Simulation summary

| crystal | symmetry | method | lateral contraction ratio ν | mass per unit volume [g/cm3] | B [GPa] |
|---|---|---|---|---|---|
| LaRhSn5 | P4/mmm | DFT (r2SCAN) | 0.34 | 7.99 | 73.1 |